Calculated properties

compound; space group; method; result
intermetallic ThPtIn; P-62m; r2SCAN meta-GGA; "average Bader volume of Th 22.6 Å³; average Bader volume of Pt 26.5 Å³; average Bader volume of In 20.7 Å³"
barium silver aluminum sulfide Ba2AgAlS4; P21/c; r2SCAN+rVV10; "average Bader volume of Ag 21.5 Å³; average Bader volume of Ba 26.2 Å³; average Bader volume of Al 5.2 Å³; average Bader volume of S 30.9 Å³"
ytterbium silver fluoride YbAgF4; I4/mcm; r2SCAN meta-GGA; "average Bader volume of Ag 20.0 Å³; average Bader volume of Yb 11.8 Å³; average Bader volume of F 12.9 Å³"
Mg8NiGa2; C2/m; r2SCAN meta-GGA; "average Bader volume of Mg 8.1 Å³; average Bader volume of Ni 52.4 Å³; average Bader volume of Ga 47.5 Å³"
PdRuF5; P-1; r2SCAN meta-GGA; "average Bader volume of Pd 17.4 Å³; average Bader volume of Ru 11.6 Å³; average Bader volume of F 13.6 Å³"
magnesium iron oxide Mg2FeO3; P-1; r2SCAN+U; "average Bader volume of Mg 4.5 Å³; average Bader volume of Fe 9.1 Å³; average Bader volume of O 13.2 Å³"
intermetallic BaNi2InSn; P4/nmm; r2SCAN meta-GGA; "average Bader volume of Ba 25.5 Å³; average Bader volume of Ni 18.5 Å³; average Bader volume of In 23.6 Å³; average Bader volume of Sn 25.2 Å³"
scandium gallium telluride Sc3GaTe2; C2/m; r2SCAN meta-GGA; "average Bader volume of Sc 12.5 Å³; average Bader volume of Ga 32.7 Å³; average Bader volume of Te 37.8 Å³"
intermetallic LaY2Ag4Sn4; Immm; r2SCAN meta-GGA; "average Bader volume of La 24.3 Å³; average Bader volume of Y 17.5 Å³; average Bader volume of Ag 22.4 Å³; average Bader volume of Sn 28.5 Å³"
intermetallic ZrTiBi; Cmcm; r2SCAN meta-GGA; "average Bader volume of Zr 19.2 Å³; average Bader volume of Ti 15.4 Å³; average Bader volume of Bi 29.9 Å³"
ScCoRuAl; F-43m; r2SCAN meta-GGA; "average Bader volume of Sc 9.4 Å³; average Bader volume of Co 16.3 Å³; average Bader volume of Ru 23.3 Å³; average Bader volume of Al 7.7 Å³"
intermetallic Y2AgIn; Fm-3m; r2SCAN meta-GGA; "average Bader volume of Y 17.8 Å³; average Bader volume of Ag 30.1 Å³; average Bader volume of In 36.0 Å³"
Ag2 Cd1 Ge1 Se1 Te3; Cm; r2SCAN+rVV10; "average Bader volume of Ag 24.5 Å³; average Bader volume of Cd 24.3 Å³; average Bader volume of Ge 19.8 Å³; average Bader volume of Te 38.7 Å³; average Bader volume of Se 31.2 Å³"
lanthanum gold oxide La3Au2O; C2/c; r2SCAN meta-GGA; "average Bader volume of La 23.7 Å³; average Bader volume of Au 35.7 Å³; average Bader volume of O 13.6 Å³"
As2 Pd6 Se1; C2/m; r2SCAN meta-GGA; "average Bader volume of Pd 16.2 Å³; average Bader volume of As 14.7 Å³; average Bader volume of Se 20.1 Å³"
calcium cobalt germanide CaCo6Ge6; Immm; r2SCAN meta-GGA; "average Bader volume of Ca 11.4 Å³; average Bader volume of Co 11.8 Å³; average Bader volume of Ge 15.5 Å³"